First-principles data

Co₃PtGe₂ (No. 187)
functional: LAK
remark: another spin order may be lower
magnetic moment per formula unit: 4.05 μB

PdPtFe₂ (No. 47)
functional: DFT (LDA)
remark: another spin order may be lower
magnetic moment per formula unit: 6.31 μB

Sr3PbCu2O6 (C2)
functional: HSE12
remark: doubtful
magnetic moment per formula unit: 0.00 μB

Fe₁₁O₁₆ (No. 8)
functional: r2SCAN+U
remark: the magnetic order is undecided
magnetic moment per formula unit: 26.00 μB

ScZrCo10 (Pmmm)
functional: DFT-r2SCAN
magnetic moment per formula unit: 15.4 μB

GaPt₂Fe (No. 139)
functional: DFT-r2SCAN
magnetic moment per formula unit: 3.46 μB

CrMgO₂ (No. 123)
functional: SCAN
remark: not the ground state
magnetic moment per formula unit: 3.12 μB

ZnSiTe₃ (No. 12)
functional: vdW-DF3-opt2
magnetic moment per formula unit: 0.00 μB

titanium(IV) oxide-B
functional: r2SCAN+U
magnetic moment per formula unit: 0.00 μB

NiFe (R-3m)
functional: DFT-r2SCAN
magnetic moment per formula unit: 3.42 μB

AlSb (Pm-3n)
functional: r2SCAN+rVV10
magnetic moment per formula unit: 0.00 μB

Mo2CoNi (I4/mmm)
functional: DFT (LDA)
magnetic moment per formula unit: 0.00 μB

TiAs (P-6m2)
functional: LDA (VWN)
remark: another spin order may be lower
magnetic moment per formula unit: 0.55 μB

Sc₉CsSe₁₂ (No. 157)
functional: DFT-PBEsol
magnetic moment per formula unit: 0.00 μB

K4Pd2PoSe2S (Cm)
functional: vdW-DF-cx
magnetic moment per formula unit: 0.00 μB

SrCa2WN4 (Pbca)
functional: DFT-r2SCAN
magnetic moment per formula unit: 0.00 μB